At the r²SCAN+rVV10 level, BaSe (100) (Fm$\bar{3}$m) on a La$_{3}$TaO$_{7}$ (100) (Cmcm) substrate shows a work of interfacial separation of 0.76 J m-2, a minimum distance across the interface d$_{min}$ of 2.50 Å and an interface dipole (ID) of 2.11 eV.

According to r²SCAN+rVV10, ScN (100) (Fm$\bar{3}$m) on a TiPtSn (100) (F$\bar{4}$3m) substrate has a work of interfacial separation of 1.22 J m-2, a minimum distance across the interface d$_{min}$ of 2.12 Å and an interface dipole (ID) of -0.818 eV.